Simulation summary

We ran HSE06 on AlLuH6 in R-3m (at a pressure of 6 GPa) and found that its relative volume variation is -6.492 %. When BiSnAu2Ba in P21/m is calculated with r2SCAN+rVV10, the barium 5d density of states at the Fermi energy per eV per barium atom is 0.35, the gold 5d density of states at the Fermi energy per eV per gold atom is 0.090, the tin 5s density of states at the Fermi energy per eV per tin atom is 0.050, the tin 5p density of states at the Fermi energy per eV per tin atom is 0.47, the bismuth 6s density of states at the Fermi energy per eV per bismuth atom is 0.019 and the bismuth 6p density of states at the Fermi energy per eV per bismuth atom is 0.41.